Simulation summary

C13H17ClN2O (P-1) by r2SCAN+rVV10 -> heat of formation -0.2 eV per atom
TiHfBa2O6 (P4mm), at 300 K by r2SCAN -> κph 6.7 W m⁻¹ K⁻¹, kL (no isotope scattering) 6.7 W m⁻¹ K⁻¹, lattice thermal conductivity at a grain size of 100 nm 4.7 W m⁻¹ K⁻¹, phononic thermal diffusivity 2.7 mm²/s, volumetric heat capacity at constant volume 2.46 MJ/(m³ K), anharmonic linewidth/frequency (heat-capacity-weighted, %) 1.9
InMgYCa (F-43m) by r2SCAN -> unscreened Drude plasma energy 2.91 eV, lowest volume plasmon energy Ep 10.37 eV, plasmonic figure of merit −ε′/ε″ at 633 nm 0.11, αs (opaque sample) 43 %, VLT (10 nm film) 25 %, mean imaginary part of the interband dielectric function from 800 to 2500 nm 34
Al2Ag2TeS3 (C2), at 300 K by r2SCAN -> intragrain lattice thermal conductivity along a for a grain size of 100 nm 0.69 W m⁻¹ K⁻¹, κL along b in a single 100 nm grain 0.59 W m⁻¹ K⁻¹, κL ∥ c (within one 100 nm grain) 0.64 W m⁻¹ K⁻¹
γ-P3N5 by HSE06+BSE -> lowest direct exciton binding energy 0.513 eV, refractive index n at 589 nm with electron-hole interaction 2.279
MnAgNaTe2 (Cm) by LDA -> computed band-gap energy 0.7 eV
ZnRh5Mg2As2 (P4/mbm) by r2SCAN -> plasma energy 3.51 eV, root-mean-square Fermi velocity 4.96 ×10⁵ m/s, ρλ 21.1 ×10⁻¹⁶ Ω m², lowest Drude plasma frequency 2.33 eV, ωp,max 5.11 eV, resistivity–mean free path product along the best axis 10.4 ×10⁻¹⁶ Ω m²
SnPdSm(101) surface (Pnma), outermost layer Sm, subsurface SnPdSm by r2SCAN -> scalar surface stress ½ Tr f (positive if tensile) 0.5 N/m
Ag6YF12 (R-3) by r2SCAN -> ρλ along the worst axis 445 ×10⁻¹⁶ Ω m², spin polarization P of the electric current -100 %
In2MgCa (Fm-3m) by r2SCAN -> mean atomic volume 25 Å³ per atom
GaCa2GeN (P2_1/m) by r2SCAN -> mean atomic volume 20 Å³ per atom
ZrHf3Sc4N8 (R-3m) by r2SCAN -> lattice constant a 6.388 Å, lattice parameter c 15.66 Å